Simulation summary

We ran r²SCAN shifted to the HSE06 gap on rhombohedral cesium thallium oxide (CsTlO₂) (R3̄m) and found that its n(E ⊥ c) at 589 nm is 2.40 and its nc(589 nm) is 2.30.
When tetragonal Pd₂CuHg₂ intermetallic (I4/mmm) is calculated with DFT (r2SCAN), the formation energy from the elements is -0.11 eV/atom.
When Ta3Te4Se2 (C2/m) is calculated with r²SCAN+rVV10, the ρλ product along the least favorable axis is 109 ×10⁻¹⁶ Ω m².
We ran r²SCAN+rVV10 with HSE06 band edges on Br on Se's site in K2GeSe3 (P-1) (site 2i at 0.37 0.81 0.92) and found that its zero-phonon energy for hole capture at a centre of charge 0 is 1.45 eV, its relaxation energy E_rel (hole capture, initial charge 0) is 0.87 eV, its mean phonon energy of the q → q + 1 hole-capture transition with q = 0 is 17 meV, its Huang–Rhys factor S (lower bound, hole capture, q = 0) is 52.2, its classical activation barrier to radiationless hole capture at a centre of charge 0 is 0.09 eV and its luminescence band maximum for radiative capture of a hole by the defect with charge 0 is 0.57 eV.